DFT results

At the r2SCAN level, Y2AuSi3 in Fddd shows a ratio of the second-greatest to the greatest of the three principal plasma energies of 0.96, a share of sunlight that a flat surface absorbs of 49 %, a transmittance of daylight through a film 10 nm thick of 21 %, a plasmonic quality −ε1/ε2 at 633 nm of 0.00, a reflectance at 633 nm of 52 % and a contrast of the reflectance between polarisations at 633 nm of 2 points.

According to r2SCAN, CsAu3 in P-62m has a ratio of the second-greatest to the greatest of the three principal plasma energies of 1, a share of sunlight that a flat surface absorbs of 41 %, a transmittance of daylight through a film 10 nm thick of 67 %, a plasmonic quality −ε1/ε2 at 633 nm of 0.98, a reflectance at 633 nm of 50 % and a contrast of the reflectance between polarisations at 633 nm of 58 points.